YCo2Ga2 (P4/nmm) | r2SCAN | plasma frequency: 3.39 eV | rms Fermi velocity: 3.17 ×10⁵ m/s | resistivity times mean free path: 14.6 ×10⁻¹⁶ Ω m² | lowest plasma frequency: 2.51 eV | highest plasma frequency: 3.76 eV | resistivity times mean free path along best axis: 12.0 ×10⁻¹⁶ Ω m²
Cu2AlGaO4 (P2/c), 2 + 2 superlattice | HSE06 | density: 5.705 g/cm³ | mean distance to the nearest neighbour: 1.880 Å | lattice constant a: 5.923 Å | lattice constant b: 5.844 Å | lattice constant c: 5.049 Å | β of the conventional cell: 106.5 °
La2AgAu3 (Fmmm) | r2SCAN | states at Fermi level with spin-orbit coupling: 0.67 per eV per atom
Sr4Pd2Ag (Cm) | r2SCAN | volume: 32.6 Å³ per atom
orthorhombic silver gallium disulfide, Ag on the Ga site | DD-RSH-CAM (remark: further charges may be stable) | transition level above valence band (0/-1): 0.88 eV | transition level below conduction band (0/-1): 2.07 eV | transition level above valence band (-1/-2): 1.53 eV | transition level below conduction band (-1/-2): 1.41 eV
Rb2GaScO4 (P2/m) | r2SCAN+D3(BJ) | volume: 13.7 Å³ per atom
Cs2UOBr5 (I4mm) | r2SCAN+U | field gradient Vzz (Cs): 1.64 ×10²¹ V/m² | field gradient's asymmetry (Cs): 0.29 | quadrupole coupling size (Cs): 0.136 MHz | highest NQR line (Cs): 0.029 MHz | field gradient Vzz (O): -0.184 ×10²¹ V/m² | field gradient's asymmetry (O): 0.00
Ta4FeAs (P4/mcc) | r2SCAN | mean Bader basin volume (Ta): 16.3 Å³ | mean Bader basin volume (Fe): 14.1 Å³ | mean Bader basin volume (As): 18.2 Å³
MgAl2Se4 (I-42m), +1.5% biaxial strain in the (001) plane | PBEsol | calculated band gap: 1.97 eV
Hf4Ru3Ir, (100) thin film, about 11 Å thick ({110} on the underlying cubic axes), with Fe for the outermost Ru | PBEsol | net magnetic moment: 0.06 μB per atom
ordered Al0.25In0.75As0.25Sb0.75 (Pmm2) | r2SCAN | lowest optical phonon at the zone centre (negative if imaginary): 38.61 cm⁻¹
FeSbTe (P21/c) | r2SCAN | bulk modulus: 72 GPa